Calculated properties

According to DFT (r2SCAN), the (0 1 1) facet of Al2SnS4 in Cccm (terminated by 2 S over Al) has a scalar surface stress ½ Tr f (positive if tensile) of 0.3 N/m.
According to DFT (r2SCAN), the (0 1 0) facet of beta-MgMoO4 (terminated by 2 O (out of 6 O) over Mg, half a layer of Mo, 4 O (out of 6 O) and Mg2Mo2O4) has a scalar surface stress ½ Tr f (positive if tensile) of 0.6 N/m.
At the r2SCAN+rVV10 level, the (11-20) facet of ordered HgTe0.8Se0.2 in R3m (terminated by Hg5Te4Se over Hg5Te4Se) shows a scalar surface stress ½ Tr f (positive if tensile) of 0.3 N/m.
According to DFT (r2SCAN), the (0 1 0) facet of DyMnB4 in Pbam (terminated by 2 B over Dy) has a scalar surface stress ½ Tr f (positive if tensile) of 0.8 N/m.
At the DFT (r2SCAN) level, the (1 0 1) facet of CaFe2P2 in I4/mmm (terminated by P over Fe) shows a scalar surface stress ½ Tr f (positive if tensile) of -0.1 N/m.
At the DFT (r2SCAN) level, the (1 1 0) facet of In3SeS3 in I-43m (terminated by half a layer of In2Se2S2 over In3SeS3) shows a scalar surface stress ½ Tr f (positive if tensile) of 0.4 N/m.
According to DFT (r2SCAN), the (0001) facet of Mn5Ge3 in P63/mcm (terminated by half a layer of Mn over Mn3Ge3) has a scalar surface stress ½ Tr f (positive if tensile) of 0.4 N/m.
At the DFT (r2SCAN) level, the (01-12) surface of Sr3MgTa2O9 in P-3m1 (ending in half a plane of O over SrTaO) shows a scalar surface stress ½ Tr f (positive if tensile) of 1.1 N/m.
At the DFT (r2SCAN) level, the (10-10) facet of La5Si3O13 in P63/m (terminated by half a layer of O over La) shows a scalar surface stress ½ Tr f (positive if tensile) of 1.3 N/m.
At the DFT (r2SCAN) level, the (0 1 1) facet of CaCu2Al5 in Immm (terminated by half a layer of Ca over Al) shows a scalar surface stress ½ Tr f (positive if tensile) of 0.9 N/m.
According to DFT (r2SCAN), the (1 1 1) facet of EuB6 in Pm-3m (terminated by 3 B over Eu) has a scalar surface stress ½ Tr f (positive if tensile) of 0.8 N/m.
At the DFT (r2SCAN) level, the (1 0 -1) facet of Ca13Al14 in C2/m (terminated by 2 Ca over Ca) shows a scalar surface stress ½ Tr f (positive if tensile) of 0.3 N/m.
At the DFT (r2SCAN) level, the (10-11) facet of Zr2VFe3 in R-3m (terminated by half a layer of Fe over Zr) shows a scalar surface stress ½ Tr f (positive if tensile) of 2.4 N/m.
According to DFT (r2SCAN), the (001) surface of NdRh2Ge2 in I4/mmm (ending in half a plane of Nd over Ge) has a scalar surface stress ½ Tr f (positive if tensile) of 0.6 N/m.
According to r2SCAN+rVV10, the (1 0 -1) facet of Ba2GeSe4 in P21/m (terminated by Ba over Se) has a scalar surface stress ½ Tr f (positive if tensile) of 0.1 N/m.
At the DFT (r2SCAN) level, the (0 1 0) facet of KCu2VS4 in Ama2 (terminated by S over K) shows a scalar surface stress ½ Tr f (positive if tensile) of 0.2 N/m.